DFT results

HfGe2O6 [C2/c]; HSE06 hybrid DFT; calculated E$_{g}$^dir: 5.99 eV; calculated band gap including spin-orbit coupling: 5.97 eV; calculated lowest direct bandgap including spin-orbit interaction: 5.99 eV
Ba24CrW7O48 [Fm-3m]; HSE06 hybrid DFT; E$_{f}$: -2.56 eV atom⁻¹
tetragonal rubidium potassium cadmium bromide Rb$_{2}$KCdBr$_{5}$ [I4/mcm]; r2SCAN+rVV10; mean Bader effective charge Q$_{B}$ of Rb: 0.84 e; mean Bader effective charge Q$_{B}$ of K: 0.89 e; mean Bader effective charge Q$_{B}$ of Cd: 1.00 e; mean Bader effective charge Q$_{B}$ of Br: -0.71 e
K4NaCuO2S [P4/mmm]; r2SCAN+rVV10; VB1–VB2 splitting: 0.00 eV
LiHf2S4 [Fd-3m]; r2SCAN meta-GGA; mean atomic volume: 20.7 A^3/atom
monoclinic HfZrO$_{4}$(001) [ferroelectric hafnia (100)] with an YRh$_{2}$(100) overlayer; r2SCAN+rVV10 with HSE06 band edges (remark: this method failed a lab check: a barrier's change between two metals on one substrate); n-type SBH: 1.56 eV; p-type SBH: 4.16 eV
melt-quenched amorphous gallium-germanium-tellurium (30 at.% Ga, 37 at.% Ge and 33 at.% Te); r2SCAN+rVV10 (remark: a learned potential made the glass); dens.: 5.364 g/cm³; Young's modulus of elasticity: 51.417 GPa; mean coordination number (MCN): 3.577; average bond length d$_{avg}$: 2.588 Å; energy of formation: -0.062 eV atom⁻¹
monoclinic gadolinium sesquichloride (Gd$_{2}$Cl$_{3}$) [C2/m], Mössbauer signal from 155Gd nuclei; r2SCAN+rVV10; average isomer shift relative to the SmPd$_{3}$ source: 0.51 mm/s
monoclinic YSc$_{3}$Hf$_{5}$Ge$_{8}$Se$_{24}$ [Cm]; r2SCAN meta-GGA; crystallographic density D$_{x}$: 5.58 g/cm³; formation energy with respect to competing phases: 41 meV atom⁻¹; energy of cohesion: 4.52 eV atom⁻¹
GaAlAsSb [Pmc21], +1% biaxial strain in the (100) plane; DFT (PBEsol); lowest zone-center optical phonon frequency (negative if imaginary): 47.84 cm-1
rhombohedral europium osmium oxide Eu$_{6}$OsO$_{12}$ [R$\bar{3}$]; r2SCAN meta-GGA; bulk resistivity times mean free path along the axis where the product is largest: 94.2 ×10⁻¹⁶ Ω m²; degree of spin polarization of the current: 100 %
HgGeSe [P3m1]; r2SCAN + SOC (remark: The undoped crystal's own electrons and holes change the coefficient by 10 μV/K or more up to 10¹⁹ per cm³ at 300 K, up to 10²⁰ at 600 K and up to 10²⁰ at 900 K, and the second set's often at heavier doping and lower temperature too. Those values, of which some even have their sign reversed, hang on the gap, and on giving electrons and holes the same relaxation time. r2SCAN usually makes a gap too narrow. HSE06 gives these bands a gap of 0.20 eV); intrinsic σ/τ along the a axis at 300 K: 0.34 ×10¹⁸ per Ω m s; intrinsic σ/τ along the a axis at 600 K: 2.3 ×10¹⁸ per Ω m s; intrinsic σ/τ along the a axis at 900 K: 5.4 ×10¹⁸ per Ω m s; intrinsic σ/τ along c at 300 K: 0.83 ×10¹⁸ per Ω m s; intrinsic σ/τ along c at 600 K: 5.1 ×10¹⁸ per Ω m s; intrinsic σ/τ along c at 900 K: 12 ×10¹⁸ per Ω m s